Within PBEsol, ordered Hf1.5Ti0.5CS (P-3m1, No. 164) is found to have a cell volume V of 222.1 Å³, a number of atoms in the cell of 16 and a volume per atom of 13.88 Å³. TaSbO4F2 (I-42m, No. 121) was studied in PBEsol, where its cell volume V equals 475.9 Å³, its number of atoms in the cell equals 32 and its volume per atom equals 14.87 Å³. PbSi2CGe2 (Imm2, No. 44) was studied in PET-OMat-S (machine-learned potential) (remark: doubtful: it relaxed to a cell whose proportions differ from the given one's by over 8%), where its cell volume V (12 atoms) equals 257.8 Å³. Within r2SCAN, Li2SrH4 (Cmmm, No. 65) is found to have a cell volume V (14 atoms) of 176.5 Å³.